NbURbO<sub>6</sub> in Imma, orthorhombic
functional: r2SCAN meta-GGA
electron density of states mass: 21 m_e
effective density of conduction states at 300 K: 2.5e+21 per cm³
distance to the next conduction band: 0.00 eV
hole mass: 2.6 m_e
hole density of states mass: 6.4 m_e
effective density of valence states at 300 K: 4.1e+20 per cm³

titanite-type CaSi<sub>2</sub>O<sub>5</sub>
functional: optB86b-vdW
elastic constant C33: 357 GPa
elastic constant C44: 21.2 GPa
elastic constant C66: 88.4 GPa

IrYSi in P4/nmm, tetragonal
functional: r2SCAN meta-GGA
unscreened plasma energy of free electrons: 3.07 eV
least unscreened plasma energy over polarisations: 2.88 eV
lowest plasmon: 17.95 eV
sunlight absorbed by an opaque piece: 51 %
daylight through a 10 nm film: 31 %
width of hyperbolic range: 0.00 eV

Ca2LaPdPt2Sn3 in Amm2
functional: r2SCAN meta-GGA
remark: metallic, and in good metals electrons carry most of the heat
bulk over shear modulus: 2.23
longitudinal sound speed: 4.01 km/s
transverse sound speed: 2.12 km/s
mean sound speed: 2.37 km/s
Debye temperature: 249 K
minimum lattice thermal conductivity: 0.57 W/(m K)

Ni<sub>4</sub>Sc<sub>3</sub>Y in R-3m, rhombohedral
functional: r2SCAN meta-GGA
unscreened plasma energy of free electrons: 4.78 eV
least unscreened plasma energy over polarisations: 4.53 eV
lowest plasmon: 13.36 eV
plasmonic quality −ε1/ε2 at 633 nm: 0.19
sunlight absorbed by an opaque piece: 40 %
daylight through a 10 nm film: 43 %

Sn (100)/Ca-terminated CaTiO<sub>3</sub> (010) interface
functional: r2SCAN+rVV10
spacing: 2.74 Å

MnBr<sub>2</sub> in R-3m, rhombohedral
functional: r2SCAN+U+rVV10
mean Bader basin volume (Mn): 12.2 Å³
mean Bader basin volume (Br): 34.2 Å³

CaLi<sub>2</sub>GeO<sub>4</sub> in I-42m, tetragonal, Ni on the Li site, in the growth limit that most favours this defect
functional: r2SCAN with HSE06 band edges
formation energy with Fermi level at valence band top (charge +3): -2.90 eV
formation energy with Fermi level at valence band top (charge +2): -3.19 eV
formation energy with Fermi level at valence band top (charge +1): -2.31 eV
formation energy with Fermi level at valence band top (charge 0): 1.25 eV
formation energy with Fermi level at valence band top (charge -2): 12.20 eV
formation energy with Fermi level at valence band top (charge -3): 18.20 eV

C<sub>8</sub>H<sub>24</sub>Cl<sub>2</sub>CuN<sub>4</sub>O<sub>8</sub> in P-1, triclinic
functional: r2SCAN+rVV10
magnetisation: 0.029 T

Al<sub>2</sub>Mg<sub>2</sub>Se<sub>3</sub>S<sub>2</sub> in P-3m1, trigonal
functional: r2SCAN+rVV10
exfoliation energy: 14.9 meV/Å²
exfoliation energy: 21 meV/atom
layer ionisation energy: 5.07 eV
layer electron affinity: 2.95 eV

BiTeSe<sub>3</sub> in P2<sub>1</sub>/m, monoclinic, hole transport
functional: HSE06 with spin–orbit coupling
highest power factor over relaxation time (300 K): 0.19 ×10¹⁰ W/(m K² s)
highest power factor over relaxation time (600 K): 0.033 ×10¹⁰ W/(m K² s)

Al<sub>2</sub>CuNi<sub>9</sub> in P4/mmm, tetragonal
functional: r2SCAN meta-GGA
unscreened plasma energy of free electrons: 4.30 eV
least unscreened plasma energy over polarisations: 3.72 eV
lowest plasmon: 13.12 eV
plasmonic quality −ε1/ε2 at 633 nm: 0.47
sunlight absorbed by an opaque piece: 32 %
daylight through a 10 nm film: 22 %